{"formula": "Zr2GaN", "sg": "P63/mmc", "xc": "r²SCAN", "mass density [g cm⁻³]": 6.86, "ΔE vs. competing phases [meV atom⁻¹]": 69, "E_coh [eV/atom]": 6.02, "DOS(EF) [per eV per atom]": 0.31}
{"formula": "TiSn3Sb5", "sg": "Pmmm", "xc": "r2SCAN+rVV10", "mass density [g cm⁻³]": 6.91, "ΔE vs. competing phases [meV atom⁻¹]": 76, "E_coh [eV/atom]": 3.34, "DOS(EF) [per eV per atom]": 0.48}
{"formula": "Ni3Te2", "sg": "P21/m", "xc": "r²SCAN", "mass density [g cm⁻³]": 8.27, "ΔE vs. competing phases [meV atom⁻¹]": 13, "E_coh [eV/atom]": 3.85, "DOS(EF) [per eV per atom]": 0.74}
{"formula": "Ni2In-type CaF2", "sg": "P63/mmc", "observed": "CaF2 (Fm-3m): cohesive energy 1548 kJ/mol (298 K, enthalpy of atomization at 25 C); CaF2 (fluorite, Fm-3m): density 3.2 g/cm³ (specific gravity)", "xc": "r²SCAN", "mass density [g cm⁻³]": 3.60, "ΔE vs. competing phases [meV atom⁻¹]": 191, "E_coh [eV/atom]": 5.33}
{"formula": "Mn3FeCoGe3", "sg": "P6_322, #182", "xc": "GGA-PBEsol", "mass density [g cm⁻³]": 8.226, "average distance from each atom to its closest neighbor [Å]": 2.406, "a [Å]": 6.943, "c lattice constant [Å]": 4.811, "mean separation ⟨d⟩ between iron and its 8 closest neighbors [Å]": 2.433, "mean separation ⟨d⟩ between cobalt and its 8 closest neighbors [Å]": 2.433}
{"formula": "CaIr2B2", "sg": "Fddd, #70", "xc": "r²SCAN", "mass density [g cm⁻³]": 10.12, "ΔE vs. competing phases [meV atom⁻¹]": -99, "E_coh [eV/atom]": 6.52, "DOS(EF) [per eV per atom]": 0.14}
{"formula": "Ca2FeCo3Si2P2", "sg": "C2, #5", "xc": "r²SCAN", "mass density [g cm⁻³]": 5.017, "average distance from each atom to its closest neighbor [Å]": 2.362, "a [Å]": 5.395, "unit-cell edge length b [Å]": 9.797, "c lattice constant [Å]": 5.397, "cell angle beta (conventional cell) [°]": 90.03}
{"formula": "amorphous Nb37La36Hf27 oxide", "xc": "r2SCAN+rVV10", "remark": "a learned potential made the glass", "ρ [g cm⁻³]": 6.46}
{"formula": "C12H24B2F8Na5NdO21", "sg": "R32", "xc": "r2SCAN+rVV10", "mass density [g cm⁻³]": 2.17}
{"formula": "Y3Co2Ge7", "sg": "Cmmm, #65", "xc": "r²SCAN", "mass density [g cm⁻³]": 6.82, "ΔE vs. competing phases [meV atom⁻¹]": 22, "E_coh [eV/atom]": 4.66, "DOS(EF) [per eV per atom]": 0.49}
{"formula": "HfTa2B2", "sg": "Immm", "xc": "r²SCAN", "mass density [g cm⁻³]": 12.75, "E_coh [eV/atom]": 7.42, "DOS(EF) [per eV per atom]": 0.447}
{"formula": "FePdMg2N", "sg": "P4/mmm, #123", "xc": "GGA-PBEsol", "mass density [g cm⁻³]": 5.754, "average distance from each atom to its closest neighbor [Å]": 2.116, "a [Å]": 4.304, "c lattice constant [Å]": 3.503, "Mg-site bond length averaged over the 2 nearest neighbours [Å]": 2.152}
{"formula": "NiPd8B", "sg": "C2/m, #12", "xc": "GGA-PBEsol", "mass density [g cm⁻³]": 11.28, "ΔE vs. competing phases [meV atom⁻¹]": 33, "DOS(EF) [per eV per atom]": 0.80}
{"formula": "NiPtGeO5", "sg": "Pc, #7", "xc": "r2SCAN+U", "mass density [g cm⁻³]": 7.00, "ΔE vs. competing phases [meV atom⁻¹]": 337}
{"formula": "TiFeGa", "sg": "P-62m, #189", "xc": "r²SCAN", "mass density [g cm⁻³]": 6.81}
{"formula": "Cs2NaGe3As", "sg": "P2_13, #198", "xc": "r²SCAN", "mass density [g cm⁻³]": 3.85, "ΔE vs. competing phases [meV atom⁻¹]": 23, "E_coh [eV/atom]": 2.77}